* CuI (space group P3m1): r2SCAN+rVV10 unit-cell volume 314.0 Å³, number of formula units Z 6
* antifluorite magnesium silicide: LAK unit-cell volume (12 atoms) 251.8 Å³, volume per atom 20.98 Å³
* orthorhombic ordered Sn0.25Ge0.125Si0.625 (space group Cmm2): r2SCAN+SOC unit-cell volume 379.7 Å³, number of atoms in the cell 16
* Eu2MoB2 (space group Pnma): PBE+U unit-cell volume 448.4 Å³, number of formula units Z 4, volume per atom 22.42 Å³
* trigonal Zr5TiN6 (space group P-3m1): PET-OMAD-S (machine-learned potential) unit-cell volume 136.5 Å³, number of formula units Z 1
* cubic BaSrUCoO6 (space group F-43m): r2SCAN unit-cell volume 565.5 Å³, number of formula units Z 4, volume per atom 14.14 Å³
* orthorhombic ordered Hf0.75Zr0.25C (space group Cmmm): PET-MAD-S 1.6 (machine-learned potential) unit-cell volume 202.6 Å³, number of atoms in the cell 16
* Na6S5O (space group P31m): PBEsol unit-cell volume (12 atoms) 249.4 Å³
* rhombohedral aluminum sulfide (space group R-3c): PBE+D3 unit-cell volume (hexagonal axes) 524.2 Å³, number of formula units Z 6, volume per atom 17.47 Å³
* pyrochlore lead titanate: r2SCAN+rVV10 unit-cell volume 1066 Å³, number of formula units Z 16
* tetragonal Sr2AlSbO6 (space group I4/m): r2SCAN unit-cell volume (20 atoms) 234.6 Å³
* cubic TiRhAs (space group F-43m): LDA unit-cell volume (12 atoms) 195.6 Å³
* tetragonal ordered Cd0.5Zn0.5O (space group P4/mmm): PBE unit-cell volume 47.99 Å³, number of atoms in the cell 4, volume per atom 12.00 Å³
* AlB2 (space group P6/mmm): HSE06 unit-cell volume (3 atoms) 25.33 Å³
* tetragonal CaMgPt2 (space group P4/mmm): r2SCAN unit-cell volume 71.56 Å³, number of atoms in the cell 4, volume per atom 17.89 Å³
* hexagonal NiAuIn (space group P6_3/mmc): PBE unit-cell volume (Z = 2) 103.7 Å³
* Ca2CdP2 (space group Cmc21): r2SCAN unit-cell volume (20 atoms) 475.0 Å³
* orthorhombic CsDyZnTe3 (space group Cmcm): BLYP unit-cell volume (Z = 4) 980.4 Å³, volume per atom 40.85 Å³
* rhombohedral Pb5Zn2Se2Te5 (space group R3m): PBEsol unit-cell volume (hexagonal axes, 42 atoms) 1208 Å³, volume per atom 28.75 Å³
* Ga2TaTe5 (space group P-1): r2SCAN+rVV10 unit-cell volume 2001 Å³, number of formula units Z 8
* TiRuIr2O8 (space group Cmm2): SevenNet-0 (machine-learned potential) unit-cell volume (Z = 2) 262.2 Å³, volume per atom 10.93 Å³
* tetragonal FrRb3Te2 (space group P-4m2): HSE06 unit-cell volume 330.6 Å³, number of formula units Z 1, volume per atom 55.10 Å³
* monoclinic diborane (space group P2_1/c): r2SCAN+D4 unit-cell volume 143.8 Å³, number of formula units Z 2, volume per atom 8.990 Å³
* cubic indium nitride (space group F-43m): PBE unit-cell volume (Z = 4) 128.9 Å³